First-principles data

At the r2SCAN+rVV10 level, ZnGa2TeSe3 (P1) (at 600 K) shows a single-grain lattice thermal conductivity κ_l (a axis, 100 nm grain) of 2.1 W m⁻¹ K⁻¹, an intragrain lattice thermal conductivity along b for a grain size of 100 nm of 2.1 W m⁻¹ K⁻¹ and an intragranular κ_lat along the c axis (grain size 100 nm) of 2.6 W m⁻¹ K⁻¹.
According to r²SCAN, MgAl2SiN4 (I-42m, No. 121) (T = 300 K) has a single-grain lattice thermal conductivity κ_l (a axis, 100 nm grain) of 51 W m⁻¹ K⁻¹, an intragrain lattice thermal conductivity along b for a grain size of 100 nm of 51 W m⁻¹ K⁻¹ and an intragranular κ_lat along the c axis (grain size 100 nm) of 48 W m⁻¹ K⁻¹.